At the r2SCAN+U level, KCoRhF6 (space group P312) shows an electron mass m* in the basal (ab) plane of 12 m₀ and an electron m* (∥ c) of 17 m₀. At the r2SCAN+U level, SrGa3Cr9O19 (space group P63/mmc) shows an electron mass m* in the basal (ab) plane of 1.6 m₀. According to r2SCAN+rVV10, Bi2 S1 Te2 (space group P2₁/m, No. 11) has an electron effective mass along [100] of 0.049 m₀, an electron effective mass along b of 0.67 m₀ and a conduction-band effective mass normal to the (001) plane of 16 m₀. At the DFT (r2SCAN) level, Ag2 Ge1 Pb1 S4 (space group Ama2, No. 40) shows an electron effective mass along [100] of 0.27 m₀, an electron effective mass along b of 0.84 m₀ and an electron m* (∥ c) of 2.0 m₀.